Task: estimate the r2SCAN+rVV10 with HSE06 band edges result for yttrium on the aluminum site in AlYBa2Se5 (P-1, No. 2) (optimal growth conditions for forming the defect).
Answer: formation energy with Fermi level at valence band top (charge +2) 1.43 eV, formation energy with Fermi level at valence band top (charge +1) 1.37 eV and formation energy with Fermi level at valence band top (charge 0) 1.73 eV

Q: What does PET-OMat-S (machine-learned potential) give for GaAg3La (Cm, No. 8)?
A: The lowest optical phonon at the zone centre (negative if imaginary) is 26.20 cm⁻¹.

Q: What does r²SCAN give for CuIrRh4 (C2/m, No. 12)?
A: The states at the Fermi level per eV per atom of its element (Rh 4d) is 1.32, the states at the Fermi level per eV per atom of its element (Ir 5d) is 1.14 and the states at the Fermi level per eV per atom of its element (Cu 3d) is 0.40.

Task: estimate the r²SCAN result for Ni3SiP12 (R-3, No. 148).
Answer: density 3.89 g/cm³, energy above competing phases 28 meV/atom, cohesive energy 3.95 eV/atom and states at Fermi level 0.33 per eV per atom

Task: estimate the r²SCAN result for Ba2PtAg3Sn4 (P-4m2).
Answer: states at the Fermi level per eV per atom of its element (Ba 5d) 0.58, states at the Fermi level per eV per atom of its element (Pt 5d) 0.40, states at the Fermi level per eV per atom of its element (Ag 4d) 0.076, states at the Fermi level per eV per atom of its element (Sn 5s) 0.061 and states at the Fermi level per eV per atom of its element (Sn 5p) 0.60

Task: estimate the r²SCAN result for Ta2YScO8 (P2, No. 3).
Answer: formation energy -3.5 eV per atom

Task: estimate the r2SCAN+rVV10 result for hexagonal AuSn(10-10) with an orthorhombic CoGe2(110) overlayer.
Answer: work of separation 1.78 J/m², shortest distance across 2.52 Å and contact potential 0.12 eV

Q: What does rev-vdW-DF2 give for Ga2Al (P4/mmm) (remark: doubtful)?
A: The density of states within about 0.2 eV of the Fermi level is 0.412 states/eV per atom.